MgB2C2 [Cmce], compare: elements by DFT (PBEsol) => GGA-PBEsol atomic volume 9.48 Å3/atom, energy of formation ΔEf (GGA-PBEsol) -0.144 eV per atom
Zr3SiO8 [I-42m], compare: elements by DFT (PBEsol) => GGA-PBEsol atomic volume 10.61 Å3/atom, energy of formation ΔEf (GGA-PBEsol) -3.333 eV per atom